Simulation summary

Calculations on the Rb-K-Bi compound RbK2Bi (#225) with r²SCAN+D3(BJ) yield a volume of the unit cell of 626.3 Å³, a number of formula units Z of 4 and a volume per atom of 39.14 Å³.